Computed values

| Formula | Symmetry | Method | Remark | B/G | Longitudinal elastic wave velocity (vl) [km/s] | S-wave velocity VS [km/s] | vm [km/s] | Debye temperature TD [K] | κ_min [W m⁻¹ K⁻¹] |
|---|---|---|---|---|---|---|---|---|---|
| Ca3Rh2Bi4 intermetallic | C2/m | r2SCAN+rVV10 | metallic, and in good metals electrons carry most of the heat | 3.26 | 3.03 | 1.41 | 1.59 | 159 | 0.37 |
| silver platinum gallium oxide AgPtGaO4 | Imma | DFT (r2SCAN) | - | 3.58 | 5.11 | 2.31 | 2.60 | 337 | 1.0 |
| Cs4Ag2SbP | Amm2 | r2SCAN+rVV10 | - | 2.95 | 2.35 | 1.14 | 1.28 | 114 | 0.23 |
| Ca3PbI8 | R-3m | r2SCAN+rVV10 | - | 1.91 | 2.30 | 1.28 | 1.42 | 123 | 0.23 |